Computed values

r2SCAN+rVV10 predicts that orthorhombic AuTe2I (Pmma) has a unit cell volume of 247.8 Å³, a number of formula units Z of 2 and a volume per atom of 30.98 Å³.

r²SCAN predicts that rhombohedral ReSnCl6 (R3) has a unit cell volume (hexagonal axes, Z = 3) of 690.0 Å³ and a volume per atom of 28.75 Å³.

r²SCAN predicts that monoclinic SnCu2Y2 (P2/m) has a unit cell volume of 106.1 Å³, a number of atoms in the cell of 5 and a volume per atom of 21.23 Å³.

PET-MAD-S 1.6 (machine-learned potential) gives W2MoGeSi5 (Cm) a unit cell volume (Z = 2) of 244.7 Å³.

SevenNet-0 (machine-learned potential) predicts that monoclinic V2Mg2O7 (C2/m) has a unit cell volume of 277.5 Å³ and a number of atoms in the cell of 22.

r2SCAN+rVV10 predicts that cubic perovskite RbGeCl3 has a unit cell volume (5 atoms) of 139.7 Å³ and a volume per atom of 27.94 Å³.

PBEsol predicts that orthorhombic GaAlN2 (Pmc21) has a unit cell volume of 87.29 Å³ and a number of formula units Z of 2.

r²SCAN gives cubic Ta2LaCaO6 (Fm-3m) a unit cell volume (40 atoms) of 520.1 Å³.

PET-OMAD-S (machine-learned potential) predicts that orthorhombic Au5Lu2Y (Amm2) has a unit cell volume (16 atoms) of 333.7 Å³ and a volume per atom of 20.86 Å³.

PBEsol predicts that tetragonal Sn2Nb5Sc (P-4m2) has a unit cell volume (8 atoms) of 149.4 Å³.

r²SCAN gives tetragonal Al4Fe5Si (P4/mmm) a unit cell volume (10 atoms) of 120.4 Å³ and a volume per atom of 12.04 Å³.

HSE03 predicts that HfZrTi2Si2 (Cm) has a unit cell volume of 206.7 Å³, a number of atoms in the cell of 12 and a volume per atom of 17.22 Å³.

r²SCAN gives tetragonal AgPtPdFe (P4mm) a unit cell volume (4 atoms) of 60.44 Å³ and a volume per atom of 15.11 Å³.

r²SCAN predicts that Ti3Nb3Bi2 (R32) has a unit cell volume (hexagonal axes, 24 atoms) of 453.1 Å³.

r²SCAN gives monoclinic Al6Ag5 (C2/m) a unit cell volume of 361.5 Å³ and a number of formula units Z of 2.

PBEsol predicts that trigonal Pb2MgS3 (P-3m1) has a unit cell volume of 137.6 Å³ and a number of formula units Z of 1.

r2SCAN+SOC predicts that hexagonal PdIrMg4Ge2 (P-6m2) has a unit cell volume (Z = 1) of 140.0 Å³ and a volume per atom of 17.49 Å³.

PBEsol gives CdO (Pm-3n) a unit cell volume of 239.7 Å³ and a number of formula units Z of 6.

PET-OMat-S (machine-learned potential) gives TaVIrCo2 (Cmmm) a unit cell volume (Z = 4) of 265.8 Å³.

r²SCAN predicts that triclinic Rb2GeO2S (P-1) has a unit cell volume of 282.5 Å³, a number of formula units Z of 2 and a volume per atom of 23.54 Å³.

BEEF-vdW gives monoclinic ZnAgRbS2 (C2/c) a unit cell volume of 507.9 Å³ and a number of atoms in the cell of 20.

PBEsol predicts that tetragonal LaC2 has a unit cell volume (6 atoms) of 98.74 Å³ and a volume per atom of 16.46 Å³.

r²SCAN predicts that beta-HgS (F-43m) has a unit cell volume (Z = 4) of 209.4 Å³.

r2SCAN+rVV10 predicts that orthorhombic Au4TlI5 (Cmm2) has a unit cell volume (20 atoms) of 662.2 Å³.